Computed values

Sc4In2O9 (P-3c1)
functional: r2SCAN
shear modulus of elasticity: 79 GPa
Young modulus: 208 GPa